Hf3ON3 (Pm-3m) was studied in r2SCAN, where its plasma energy (minimum over polarisation directions) equals 5.29 eV, its E<sub>p</sub>,mid/E<sub>p</sub>,max of the three principal plasma energies equals 1, its α<sub>sol</sub> (flat surface) equals 47 %, its T<sub>vis</sub> (daylight, 10 nm thick film) equals 84 %, its Q<sub>LSP</sub> (−ε′/ε″) at 633 nm equals 0.00 and its reflectance at 633 nm equals 17 %.
Within r2SCAN+rVV10, Sr2LaY2Se4I2 (R-3m) is found to have a plasma energy (minimum over polarisation directions) of 0.14 eV, an E<sub>p</sub>,mid/E<sub>p</sub>,max of the three principal plasma energies of 1, an α<sub>sol</sub> (flat surface) of 57 %, a T<sub>vis</sub> (daylight, 200 nm thick film) of 6 %, a Q<sub>LSP</sub> (−ε′/ε″) at 555 nm of 0.00 and a reflectance at 555 nm of 9 %.